{"formula": "Pt2Cm5O12", "sg": "#12", "xc": "r2SCAN", "magnitude of the Cm spin magnetic moment with spin-orbit coupling [Bohr magnetons]": 6.11}
{"formula": "Fe2PdPt3", "sg": "Fddd", "xc": "r2SCAN", "abs(m_spin) on Fe (SOC) [Bohr magnetons]": 3.38, "abs(m_spin) on Pd (SOC) [Bohr magnetons]": 0.22, "abs(m_spin) on Pt (SOC) [Bohr magnetons]": 0.36, "total spin magnetic moment with spin-orbit coupling [μB per formula unit]": 7.75}